First-principles data

Calculations on Zr2Ir2CoNiAl2 in P-4m2 with WC yield a unit-cell volume of 119.2 Å³, a number of atoms in the cell of 8 and a volume per atom of 14.90 Å³.

With r2SCAN meta-GGA, we obtain for CaBi2TeSe3 in Pnma a unit-cell volume (28 atoms) of 848.1 Å³.

With MACE-MPA-0 (machine-learned potential), we obtain for Li3Au in Fm-3m a unit-cell volume (Z = 4) of 250.2 Å³ and a volume per atom of 15.64 Å³.

With SevenNet-l3i5 (machine-learned potential), we obtain for Ba2CoIr3Cu2 in Pm a unit-cell volume of 174.0 Å³, a number of formula units Z of 1 and a volume per atom of 21.75 Å³.

With PET-OMAD-S (machine-learned potential), we obtain for TaNbMoP3 in P-6 a unit-cell volume of 90.04 Å³ and a number of atoms in the cell of 6.

With r2SCAN meta-GGA, we obtain for GaAl2N3 in P-3m1 a unit-cell volume (6 atoms) of 51.70 Å³.

With HSE06 hybrid DFT, we obtain for ordered Hf2.5Ti8.5SbO24 in P1 a unit-cell volume (72 atoms) of 777.6 Å³.

With DFT (PBEsol), we obtain for ordered Sn0.25Ge0.75Te in C2/m a unit-cell volume (16 atoms) of 430.3 Å³.

Calculations on LaCuHf2O6 in P4/mmm with r²SCAN+D3(BJ) yield a unit-cell volume (10 atoms) of 134.1 Å³.

With DFT (PBEsol), we obtain for YLu3S8 in P1 a unit-cell volume (12 atoms) of 254.4 Å³ and a volume per atom of 21.20 Å³.

With MACE-MPA-0 (machine-learned potential), we obtain for Cu3VSe4 in Imm2 a unit-cell volume (32 atoms) of 711.9 Å³.

With optB86b-vdW, we obtain for Rh3Se4 in C2/m a unit-cell volume (Z = 2) of 257.2 Å³.

Calculations on PtCdSi in F-43m with r2SCAN meta-GGA yield a unit-cell volume of 226.4 Å³, a number of formula units Z of 4 and a volume per atom of 18.87 Å³.

With r2SCAN meta-GGA, we obtain for Ti4Cr4C3N in I4mm a unit-cell volume of 256.4 Å³ and a number of atoms in the cell of 24.

Calculations on Cd3Zn3S2Te3Se in Pm with DFT (PBEsol) yield a unit-cell volume of 320.7 Å³ and a number of atoms in the cell of 12.

Calculations on ordered MoSb0.5P0.5 in P-6m2 with DFT (PBE) yield a unit-cell volume (4 atoms) of 68.04 Å³.

With r2SCAN meta-GGA, we obtain for CaLaAgS3 in Pnma a unit-cell volume (24 atoms) of 554.4 Å³.

With r2SCAN meta-GGA, we obtain for Pt6CuGe in Fm-3m a unit-cell volume (Z = 4) of 473.3 Å³.

Calculations on Mg3Pd in Pnma with DFT (PBE) yield a unit-cell volume of 325.1 Å³ and a number of formula units Z of 4.

Calculations on LaAuAs2 in Fmm2 with r2SCAN meta-GGA yield a unit-cell volume (Z = 8) of 724.8 Å³ and a volume per atom of 22.65 Å³.

Calculations on CaScAg2 in P4/mmm with r2SCAN meta-GGA yield a unit-cell volume (Z = 1) of 89.36 Å³.

Calculations on ZrTa3C4 in R-3m with r2SCAN meta-GGA yield a unit-cell volume (hexagonal axes) of 277.6 Å³ and a number of formula units Z of 3.

With DFT (PBEsol), we obtain for PbHg3ZnS5 in R3m a unit-cell volume (hexagonal axes, Z = 3) of 766.5 Å³.

Calculations on K in Im-3m with r2SCAN meta-GGA yield a unit-cell volume (2 atoms) of 152.9 Å³.